Simulation summary

[r2SCAN] Cr₂VS₄ (chromium vanadium sulfide) (C2/m), (201̄)-oriented surface, S-terminated, with Cr beneath, from the bulk band edges: valence band maximum below the vacuum level = 5.29 eV
[r2SCAN] CoNi₃As₂ (cobalt nickel arsenide) (Ibam): ΔEf = -0.18 eV per atom
[PBEsol] SnSi₇ (tin silicide) (P4̄m2), -0.5% equibiaxial strain in (001): energy relative to the unstrained structure = 0.533 meV/atom, mean in-plane stress (negative in compression) = -0.757 GPa
[r2SCAN shifted to the HSE06 gap] Rb₃AmO₄ (rubidium americium oxide) (P2/c): refractive index at 589 nm nearly normal to the bc plane = 1.94, refractive index along the b axis at 589 nm = 2.25, RI at 589 nm (3° from the c axis) = 2.96
[PBEsol] V₄Pt intermetallic (R3̄m): ρλ product along [001] = 7.589 10⁻¹⁶ Ω m², Poisson's ratio from the Hill-averaged bulk and shear moduli = 0.327, longitudinal acoustic velocity (polycrystalline average) = 5.893 km s⁻¹, vt (polycrystal) = 2.985 km s⁻¹, θD from elastic constants = 421.4 K
[r2SCAN+rVV10 shifted to the HSE06 gap] Ca₃SbP (C2/m): principal refractive index at 589 nm (9° from a) = 3.53, refractive index approximately perpendicular to (001) at a wavelength of 589 nm = 3.60, refractive index along the b axis at 589 nm = 3.78
[r2SCAN+rVV10] YAg₃Te₃ (yttrium silver telluride) (R3̄): formation energy relative to the convex hull = 11 meV/atom, cohesive energy = 3.69 eV per atom, ρ_calc = 6.97 g/cm³, ΔEf with SOC = -0.634 eV per atom
[r2SCAN+U] CuMgPtO₄ (copper magnesium platinum oxide) (Imma): average Bader charge of Cu = 1.21 e, average Bader charge of Mg = 1.75 e, average Bader charge of Pt = 1.61 e, average Bader charge of O = -1.14 e
[r2SCAN] Rb₂NpF₆ (rubidium neptunium fluoride) (Cmcm): density of states effective mass for electrons = 30 m0, 300 K effective density of conduction-band states NC = 4.1e+21 cm^-3, splitting between the lowest CB and the next like-spin CB = 0.07 eV, mh* (DOS) = 25 m0, hole effective density of states (Nv) at room temperature = 3.2e+21 cm^-3, splitting between the top valence band and the next same-spin band = 0.19 eV
[r2SCAN+rVV10] Fm-3m ZrB12(110) on Fd-3m La2Zr2O7(110): smallest cross-interface atomic separation = 1.37 angstrom, interface dipole potential = 1.21 eV
[r2SCAN] ferroelectric LiNbO₃ (R3c): average Bader volume per Li atom = 3.0 Å³, average Bader volume per Nb atom = 9.1 Å³, average Bader volume per O atom = 13.6 Å³
[r2SCAN] In₄PAsSb₂ (R3m): lowest Γ-point phonon frequency excluding acoustic modes (imaginary reported as negative) = 30.03 1/cm